Computed values

Compound & Symmetry & Functional & Result \\
\hline
Ba$_{3}$Al$_{2}$O$_{6}$ (barium aluminum oxide) & I4/mmm, no. 139 & r2SCAN & unit-cell volume (22 atoms) 324.9 Å³ \\
Nb2CSe2 & P63mc & r2SCAN+rVV10 & unit-cell volume 173.3 Å³; number of atoms in the cell 10 \\
Tl$_{4}$Sr$_{8}$Nb$_{11}$MoO$_{39}$N & P1, no. 1 & r2SCANh & unit-cell volume (64 atoms) 935.7 Å³ \\
SnGeSi$_{2}$O$_{8}$ & Cmm2, no. 35 & PBE & unit-cell volume 228.8 Å³; number of formula units Z 2 \\
CaPdN (calcium palladium nitride) & P4/nmm, no. 129 & r2SCAN+rVV10 & unit-cell volume 92.52 Å³; number of atoms in the cell 6 \\
Ba$_{3}$Ag$_{4}$Sn$_{2}$ intermetallic & C2/m, no. 12 & r2SCAN & unit-cell volume 578.8 Å³; number of formula units Z 2 \\
Cd$_{4}$ZnHgSSe$_{5}$ & P1, no. 1 & r2SCAN & unit-cell volume 654.3 Å³; number of atoms in the cell 24; volume per atom 27.26 Å³ \\
Er$_{3}$NiSi$_{3}$ (erbium nickel silicide) & C2/m, no. 12 & PBE & unit-cell volume 536.5 Å³; number of formula units Z 4 \\
K$_{2}$MgF$_{4}$ (potassium magnesium fluoride) & I4/mmm, no. 139 & r2SCAN & unit-cell volume 204.5 Å³; number of formula units Z 2 \\
CsZnInAs$_{2}$ (cesium zinc indium arsenide) & Cccm, no. 66 & HSE06+D3 & unit-cell volume (Z = 4) 533.0 Å³; volume per atom 26.65 Å³ \\
YCu$_{2}$O$_{4}$ (yttrium copper oxide) & I4$_{1}$/a, no. 88 & r2SCAN+rVV10 & unit-cell volume (28 atoms) 300.7 Å³; volume per atom 10.74 Å³ \\
Na$_{6}$ZnS$_{4}$ (sodium zinc sulfide) & P6$_{3}$mc, no. 186 & PBEsol & unit-cell volume (Z = 2) 467.4 Å³; volume per atom 21.24 Å³ \\
Cu$_{2}$HfO$_{3}$ (copper hafnium oxide) & P$\bar{1}$, no. 2 & r2SCAN & unit-cell volume (72 atoms) 866.9 Å³; volume per atom 12.04 Å³ \\
YCuS$_{2}$ (yttrium copper sulfide) & R$\bar{3}$m, no. 166 & PBEsol & unit-cell volume (hexagonal axes) 296.9 Å³; number of atoms in the cell 12 \\
LiBiBeO3 & P-1 & r2SCAN & unit-cell volume (Z = 2) 166.7 Å³ \\
In$_{3}$GaPSb$_{3}$ & Amm2, no. 38 & PBEsol & unit-cell volume 490.4 Å³; number of formula units Z 2; volume per atom 30.65 Å³ \\
SiTe & P6$_{3}$mc, no. 186 & vdW-DF & unit-cell volume (Z = 2) 142.3 Å³ \\
FrSrF$_{3}$ (francium strontium fluoride) & Pm$\bar{3}$m, no. 221 & PBEsol & unit-cell volume 107.7 Å³; number of atoms in the cell 5 \\
KAsTe$_{2}$ & R3m, no. 160 & PBEsol & unit-cell volume (hexagonal axes) 375.9 Å³; number of formula units Z 3 \\
Cs$_{2}$KRbAu$_{2}$P$_{2}$ & Pm, no. 6 & AM05 & unit-cell volume (8 atoms) 258.6 Å³ \\
MgHfFe$_{4}$ intermetallic & F$\bar{4}$3m, no. 216 & PBEsol & unit-cell volume 312.5 Å³; number of formula units Z 4 \\
CsIn$_{2}$MoF$_{8}$ (cesium indium molybdenum fluoride) & P$\bar{1}$, no. 2 & r2SCAN+U & unit-cell volume 240.7 Å³; number of atoms in the cell 12; volume per atom 20.06 Å³ \\
Cs2SnI6 & Fm-3m & PET-MAD-S 1.6 (machine-learned potential) & unit-cell volume (36 atoms) 1617 Å³; volume per atom 44.93 Å³ \\
EuBr$_{3}$ (europium bromide) & Cmcm, no. 63 & rev-vdW-DF2 & unit-cell volume (16 atoms) 467.6 Å³ \\
Be2Zn4TeSe5 & Cm & PBE0+SOC & unit-cell volume 528.4 Å³; number of formula units Z 2 \\
CaSi (calcium silicide) & P6$_{3}$/mmc, no. 194 & PBE+D3(BJ) & unit-cell volume 96.19 Å³; number of formula units Z 2; volume per atom 24.05 Å³ \\
IrNiSi (iridium nickel silicide) & F$\bar{4}$3m, no. 216 & PBE & unit-cell volume 171.2 Å³; number of atoms in the cell 12 \\
La$_{2}$ZrN$_{2}$Se$_{2}$ & I4/mmm, no. 139 & HSE06 & unit-cell volume 281.4 Å³; number of formula units Z 2 \\
antifluorite Li$_{2}$S & - & LAK & unit-cell volume (12 atoms) 184.3 Å³ \\
Hf$_{5}$TaVC$_{3}$ (hafnium tantalum vanadium carbide) & P3m1, no. 156 & PBEsol & unit-cell volume (10 atoms) 155.4 Å³; volume per atom 15.54 Å³ \\
SrCaNI & R$\bar{3}$m, no. 166 & PET-OMAD-S+D3(BJ) (machine-learned potential) & unit-cell volume (hexagonal axes) 549.8 Å³; number of formula units Z 6 \\
BaSrTi$_{2}$O$_{6}$ (barium strontium titanium oxide) & Amm2, no. 38 & PBE & unit-cell volume (20 atoms) 260.6 Å³ \\